Simulation summary

With r²SCAN, we obtain for rhombohedral MgCa3Te4 (No. 166) a conventional cell volume (hexagonal axes) of 741.1 Å³ and a number of formula units Z of 3.
Calculations on tetragonal InSc2LuN4 (No. 123) with PBEsol yield a cell volume (8 atoms) of 96.64 Å³.
With PBEsol, we obtain for triclinic W10MoNb (No. 2) a volume of the unit cell (Z = 1) of 189.4 Å³ and a volume per atom of 15.78 Å³.
Calculations on TiNb2C2 (Immm) with optB86b-vdW yield a volume of the unit cell (10 atoms) of 129.0 Å³ and a volume per atom of 12.90 Å³.